CaZnAsF in P4/nmm, holes; r2SCAN+SOC; maximum power factor divided by relaxation time at 300 K 31 ×10¹⁰ W/(m K² s); maximum power factor divided by relaxation time at 600 K 67 ×10¹⁰ W/(m K² s); maximum power factor divided by relaxation time at 900 K 97 ×10¹⁰ W/(m K² s)
silver tin selenide (Ag2SnSe3) in Cmc21, -3% (001) biaxial strain; DFT-PBEsol; atomic volume 26.2 Å^3/atom
francium protactinium chloride (FrPaCl6) in R-3m; r2SCAN+rVV10; m_h (∥ ab) 3.0 mₑ; effective hole mass along the crystallographic c axis 2.7 mₑ
I41/amd Sn(101) on P-6m2 ZrTe(11-20); r2SCAN+rVV10; work of separation 1.36 J m-2; shortest interfacial contact distance 2.86 Å; contact potential difference (CPD) 0.485 eV
lithium indium iodide (LiInI4) in P21/c; r2SCAN shifted to the HSE06 gap+SOC; optical absorption edge at 1 μm⁻¹ (direct transitions only) 2.93 eV; calculated absorption onset relative to the band gap 0.02 eV; optical absorption edge at 10 μm⁻¹ (direct transitions only) 3.48 eV; direct absorption coefficient at 589 nm 0.00 per μm; maximum theoretical PV efficiency for a 0.5-micrometer-thick absorber (direct absorption only) 5.3 %
Y8AuGe3Te4 in R-3m; r2SCAN+rVV10; D(E_F) with spin-orbit interaction 0.54 per eV per atom
ordered Al0.25Ga0.75P0.5As0.5 in Cm, at a pressure of 2 GPa; DFT-PBEsol; atomic volume 20.9 Å^3/atom
OsS2 in Pa-3, temperature: 300, mass of: S, mass: 4.0; Boltzmann equation in PET-MAD, on a structure that the potential relaxed and DFT didn't, with S's mass set to 4; direction-averaged lattice thermal conductivity κ_lat at 300 K from the phonon BTE with a machine learning potential and one element's atomic mass altered 71.27 W/mK; lattice thermal conductivity along the most conductive direction at 300 K from the Boltzmann transport equation (machine-learned potential, atomic mass of one element changed) 71.27 W/mK; smallest principal value of the MLIP-based BTE lattice thermal conductivity tensor at 300 K with the mass of one element artificially altered 71.27 W/mK; ratio of κ_ph along the most conductive direction to that along the least conductive at 300 K with one element assigned a different mass (Boltzmann transport, ML force field) 1.00; average isotopically pure lattice thermal conductivity at 300 K (BTE, machine-learning potential, atomic mass of one element changed) 76.51 W/mK; phonon ⟨Γ/ω⟩ at 300 K (MLIP, BTE, modified mass for one element) 0.73 %
Ti2MnNiRh2Al2 in P-4m2; DFT-r2SCAN; modulus of elasticity in shear 99.9 GPa; Young modulus 257 GPa; transverse contraction ratio 0.29; ρ 7.35 g/cm3; modulus of hydrostatic compression 200 GPa; universal anisotropy 0.17
LiSiB6 in Cmce; DFT-r2SCAN; m_e* along a 0.47 mₑ; electron mass parallel to the b-axis 0.62 mₑ; electron m* (∥ c) 0.77 mₑ
Tl5SbO5 in Cmc21; DFT-HSE06; calculated minimum direct band gap 2.06 eV; calculated band gap with SOC 1.98 eV; calculated minimum vertical band gap in the presence of SOC 1.98 eV
intermetallic Y6Ru2Cu in Immm; DFT-r2SCAN; bandwidth of hyperbolic dispersion 0.00 eV; absorptive part ε_2 of the interband dielectric function averaged from 800 to 2500 nm 40
FeP3O9 in P-1; r2SCAN+U; Fe-site V_zz -5.81 ×10²¹ V/m²; electric field gradient asymmetry η at the iron nucleus 0.71
Sn3SbO4F3 in R3; DFT-PBEsol; atomic volume 17.8 Å^3/atom
intermetallic Rb2Au2Pb in C2/c; DFT-HSE06; calculated energy gap 0.00 eV
strontium copper oxide (Sr4Cu2O7) in P21/c, La replacing Sr, 4e site (0.29, 0.22, 0.21); DFT-HSE06 (remark: further charges may be stable); transition level ε(1+/0) measured from the VBM 1.68 eV; donor ionization energy (1+/0) 0.49 eV
Ga2ZrF6 in C2/m; r2SCAN+rVV10; density-of-states mass m_d* for holes 1.8 mₑ; effective density of states in the valence band at 300 K 6.2e+19 cm^-3; ΔE(VB1–VB2) 2.51 eV
ordered Hf0.8Zr0.2Se2, two-dimensional crystal; DFT-HSE06; calculated lowest direct band-gap energy E_dir 2.038 eV
ordered In0.5Al0.5Sb in P-4m2, holes; HSE06+SOC; peak τ-scaled power factor σS²/τ at 300 K under the constraint abs(S) ≥ 100 μV K⁻¹ 4.7 ×10¹⁰ W/(m K² s); peak τ-scaled power factor σS²/τ at 900 K under the constraint abs(S) ≥ 100 μV K⁻¹ 30 ×10¹⁰ W/(m K² s)
BaRu2Ge2 in Fddd; DFT-r2SCAN; atomic volume 21.6 Å^3/atom
LaAu2Bi in P63/mmc; r2SCAN+rVV10; unscreened Drude plasma energy 3.42 eV; minimum unscreened plasma energy over polarizations 3.16 eV; lowest-energy plasmon 10.96 eV; −Re(ε)/Im(ε) at a wavelength of 633 nm 0.22; solar absorptivity of the opaque material 44 %; VLT (10 nm film) 29 %
C12H10O4PbS2 in C2/c; r2SCAN+rVV10; average electron effective mass 3.80 mₑ
calcium scandium boride (CaScB12) in P4/mmm; DFT-r2SCAN; average Bader charge of Ca 1.56 e; average Bader charge of Sc 1.79 e; average Bader charge of B -0.28 e
Lu2PbAt2 in P-3m1; r2SCAN+rVV10 shifted to the HSE06 gap; calculated absorption onset relative to the band gap 0.73 eV; optical absorption edge at 10 μm⁻¹ (direct transitions only) 1.20 eV; maximum theoretical PV efficiency for a 0.5-micrometer-thick absorber (direct absorption only) 6.0 %